{"compound": "MgPd2Cu", "space_group": "I4/mmm", "method": "DFT (r2SCAN)", "Pd 4d partial density of states at the Fermi level per eV per Pd atom": 0.10, "Cu 3d partial density of states at the Fermi level per eV per Cu atom": 0.14}
{"compound": "VPd₈Cu₂", "space_group": "C2/m", "method": "DFT (r2SCAN)", "V 3d partial density of states at the Fermi level per eV per V atom": 1.95, "Pd 4d partial density of states at the Fermi level per eV per Pd atom": 0.68, "Cu 3d partial density of states at the Fermi level per eV per Cu atom": 0.23}
{"compound": "CaMn2Si2", "space_group": "I4/mmm", "method": "DFT (r2SCAN)", "Ca 3d partial density of states at the Fermi level per eV per Ca atom": 0.15, "Mn 3d partial density of states at the Fermi level per eV per Mn atom": 0.51, "Si 3p partial density of states at the Fermi level per eV per Si atom": 0.15}
{"compound": "Hf2TiNiCu2Al3", "space_group": "Amm2", "method": "DFT (r2SCAN)", "Hf 5d partial density of states at the Fermi level per eV per Hf atom": 0.65, "Ti 3d partial density of states at the Fermi level per eV per Ti atom": 1.04, "Ni 3d partial density of states at the Fermi level per eV per Ni atom": 0.21, "Cu 3d partial density of states at the Fermi level per eV per Cu atom": 0.14, "Al 3p partial density of states at the Fermi level per eV per Al atom": 0.21}
{"compound": "TaPd₅Pt₂", "space_group": "Pbam", "method": "DFT (r2SCAN)", "Ta 5d partial density of states at the Fermi level per eV per Ta atom": 0.50, "Pd 4d partial density of states at the Fermi level per eV per Pd atom": 0.53, "Pt 5d partial density of states at the Fermi level per eV per Pt atom": 0.67}
{"compound": "La₂NS", "space_group": "R3̄m", "method": "DFT (r2SCAN)", "La 5d partial density of states at the Fermi level per eV per La atom": 0.61, "La 4f partial density of states at the Fermi level per eV per La atom": 0.095, "N 2p partial density of states at the Fermi level per eV per N atom": 0.056, "S 3p partial density of states at the Fermi level per eV per S atom": 0.062}
{"compound": "CeZn2Al2", "space_group": "I4/mmm", "method": "DFT (r2SCAN)", "Ce 5d partial density of states at the Fermi level per eV per Ce atom": 0.61, "Ce 4f partial density of states at the Fermi level per eV per Ce atom": 0.46, "Zn 3d partial density of states at the Fermi level per eV per Zn atom": 0.011, "Al 3p partial density of states at the Fermi level per eV per Al atom": 0.19}
{"compound": "La₂RhSn₂", "space_group": "C2/m", "method": "DFT (r2SCAN)", "La 5d partial density of states at the Fermi level per eV per La atom": 0.40, "La 4f partial density of states at the Fermi level per eV per La atom": 0.065, "Rh 4d partial density of states at the Fermi level per eV per Rh atom": 0.35, "Sn 5s partial density of states at the Fermi level per eV per Sn atom": 0.018, "Sn 5p partial density of states at the Fermi level per eV per Sn atom": 0.38}
{"compound": "SrMg8Pd4", "space_group": "I4/mmm", "method": "DFT (r2SCAN)", "Sr 4d partial density of states at the Fermi level per eV per Sr atom": 0.95, "Pd 4d partial density of states at the Fermi level per eV per Pd atom": 0.13}
{"compound": "Zr₆CON", "space_group": "P4₂nm", "method": "DFT (r2SCAN)", "Zr 4d partial density of states at the Fermi level per eV per Zr atom": 0.59, "C 2p partial density of states at the Fermi level per eV per C atom": 0.12, "O 2p partial density of states at the Fermi level per eV per O atom": 0.069, "N 2p partial density of states at the Fermi level per eV per N atom": 0.079}
{"compound": "Sc₂MnC₃", "space_group": "Pbam", "method": "DFT (r2SCAN)", "Sc 3d partial density of states at the Fermi level per eV per Sc atom": 0.31, "Mn 3d partial density of states at the Fermi level per eV per Mn atom": 0.47, "C 2p partial density of states at the Fermi level per eV per C atom": 0.17}
{"compound": "Sc₃TiCo₂", "space_group": "Cmcm", "method": "DFT (r2SCAN)", "Sc 3d partial density of states at the Fermi level per eV per Sc atom": 0.60, "Ti 3d partial density of states at the Fermi level per eV per Ti atom": 0.74, "Co 3d partial density of states at the Fermi level per eV per Co atom": 0.32}